First-principles data

With r2SCAN, we obtain for ZnIr<sub>2</sub>Ba<sub>3</sub> (No. 14) a volume of the unit cell (Z = 4) of 753.1 Å³ and a volume per atom of 31.38 Å³.